First-principles data

PBEsol predicts that Al4AsS3 (I4/mmm) has a lowest optical phonon at the zone centre (negative if imaginary) of 95.61 cm⁻¹.
HSE06 gives Hf3SnO8 (C2/m) a lowest optical phonon at the zone centre (negative if imaginary) of 85.37 cm⁻¹.
r2SCAN+D4 predicts that Bi2Mg2S4BrCl (Cm) has a lowest optical phonon at the zone centre (negative if imaginary) of 39.06 cm⁻¹, a mean electronic relative permittivity of 6.279 and a long-wavelength refractive index (mean over directions) of 2.506.
MACE-MPA-0 (machine-learned potential) gives AgTiF6 (P-1) (+1% biaxial strain in the (001) plane) a lowest optical phonon at the zone centre (negative if imaginary) of 40.11 cm⁻¹.
PBEsol predicts that InLiS2 (Pmn21) has a lowest optical phonon at the zone centre (negative if imaginary) of 59.31 cm⁻¹, a mean lattice thermal conductivity at 300 K of 5.113 W/(m K) and a mean lattice thermal conductivity at 300 K with a single isotope of each element of 5.145 W/(m K). Measurements on InLiS2 (Pna21) find a thermal conductivity of 0.076 W/(cm K).
PBEsol gives MgCdSi2As4 (I-4) (+1.2% uniaxial strain along [110]) a lowest optical phonon at the zone centre (negative if imaginary) of 55.70 cm⁻¹.
PET-OMAD-S (machine-learned potential) predicts that Cd4Mg3S5Se2 (R3m) has a lowest optical phonon at the zone centre (negative if imaginary) of 21.91 cm⁻¹, a mean lattice thermal conductivity at 300 K of 5.958 W/(m K), a lattice thermal conductivity across the c axis at 300 K of 7.103 W/(m K), a lattice thermal conductivity along the c axis at 300 K of 3.668 W/(m K) and a mean lattice thermal conductivity at 300 K with a single isotope of each element of 6.130 W/(m K).
PET-MAD-S 1.6 (machine-learned potential) gives VTaN2 (Pmn21) a lowest optical phonon at the zone centre (negative if imaginary) of 114.5 cm⁻¹.
HSE06 predicts that Zn3Ni3Ge (R-3m) has a lowest optical phonon at the zone centre (negative if imaginary) of 76.60 cm⁻¹.
r2SCAN predicts that KCsBr2 (R-3m) (at 3 GPa) has a lowest optical phonon at the zone centre (negative if imaginary) of 78.01 cm⁻¹, a mean electronic relative permittivity of 2.682, a long-wavelength refractive index (mean over directions) of 1.638 and a birefringence (extraordinary less ordinary index) of 0.016.
PBEsol predicts that ZrAu3NaSe2S2 (Cmm2) has a lowest optical phonon at the zone centre (negative if imaginary) of 18.99 cm⁻¹, an onset of strong absorption (10 per μm) of 1.827 eV, a reflectance at 589 nm of 32.33 %, a refractive index at 589 nm of 3.420, an extinction coefficient at 589 nm of 0.823 and a refractive index at 193 nm of 2.259.
rVV10 predicts that ZrTeS4 (P2/m) (+1.8% shear strain between [100] and [010]) has a lowest optical phonon at the zone centre (negative if imaginary) of 39.89 cm⁻¹.
SevenNet-0 (machine-learned potential) gives Sc3Au2Pt (P4/mmm) a lowest optical phonon at the zone centre (negative if imaginary) of 38.52 cm⁻¹.
PBEsol gives In6BP4As3 (R3m) a lowest optical phonon at the zone centre (negative if imaginary) of 28.12 cm⁻¹.
r2SCAN predicts that Ca4PCl5 (C2/m) (-1% uniaxial strain along [100]) has a lowest optical phonon at the zone centre (negative if imaginary) of 59.73 cm⁻¹, a mean electronic relative permittivity of 3.321 and a long-wavelength refractive index (mean over directions) of 1.822.
r2SCAN predicts that B1 CdO (-2.4% uniaxial strain along [001]) has a lowest optical phonon at the zone centre (negative if imaginary) of 237.2 cm⁻¹.
N12 predicts that NbNaF6 (Fm-3m) has a lowest optical phonon at the zone centre (negative if imaginary) of 28.96 cm⁻¹.
r2SCAN predicts that Ge2N2O (Cmc21) (+1.6% biaxial strain in the (001) plane, other dimensions held) has a lowest optical phonon at the zone centre (negative if imaginary) of 144.6 cm⁻¹, a mean electronic relative permittivity of 3.832 and a long-wavelength refractive index (mean over directions) of 1.958. In experiments on Ge2N2O (phase not stated), the refractive index is 1.8 (film, GeO2 layer nitrided by long ammonia anneal).
PET-OMat-S (machine-learned potential) gives CuSn2Bi (P21/m) (remark: doubtful) a lowest optical phonon at the zone centre (negative if imaginary) of 30.84 cm⁻¹.
PBEsol predicts that CuIr2ScB2 (Cmmm) has a lowest optical phonon at the zone centre (negative if imaginary) of 64.62 cm⁻¹.
SevenNet-l3i5 (machine-learned potential) gives Ca3SeC3 (P-6m2) (-2.25% uniaxial strain along [0001], other dimensions held) a lowest optical phonon at the zone centre (negative if imaginary) of 82.13 cm⁻¹.
r2SCAN predicts that SnIn2AgAu2 (P-4m2) (-1.5% biaxial strain in the (001) plane) has a lowest optical phonon at the zone centre (negative if imaginary) of 38.31 cm⁻¹.
HSE12s predicts that MgTiPtCu (F-43m) has a lowest optical phonon at the zone centre (negative if imaginary) of 90.06 cm⁻¹.
r2SCAN gives NiCoGeSi3 (R3m) (+1.6% uniaxial strain along [0001], other dimensions held) a lowest optical phonon at the zone centre (negative if imaginary) of 106.0 cm⁻¹.
HSE06 gives V8SiGe3 (P422) a lowest optical phonon at the zone centre (negative if imaginary) of 89.58 cm⁻¹.
PBEsol predicts that TaZrB4 (Immm) has a lowest optical phonon at the zone centre (negative if imaginary) of 183.9 cm⁻¹, an electron-phonon coupling constant λ of 0.350 and an electrons' mean free path at 300 K of 15.58 nm.
PBEsol gives RhMgBa2 (R3m) a lowest optical phonon at the zone centre (negative if imaginary) of 53.31 cm⁻¹.
PET-OMat-S (machine-learned potential) gives Mn3Ti2Y (P4/mmm) a lowest optical phonon at the zone centre (negative if imaginary) of 83.11 cm⁻¹.
HSE06 gives M'-type TaGdO4 (-1% biaxial strain in the (001) plane) a lowest optical phonon at the zone centre (negative if imaginary) of 109.4 cm⁻¹.
PBEsol gives LuVO4 (P2/c) a lowest optical phonon at the zone centre (negative if imaginary) of 88.22 cm⁻¹, a mean electronic relative permittivity of 6.155 and a long-wavelength refractive index (mean over directions) of 2.481.
HSE06 predicts that RhPt2Ge2 (P-3m1) has a lowest optical phonon at the zone centre (negative if imaginary) of 50.05 cm⁻¹.
HSE06 gives CsNaZn2Sb2 (P-3m1) a lowest optical phonon at the zone centre (negative if imaginary) of 39.58 cm⁻¹.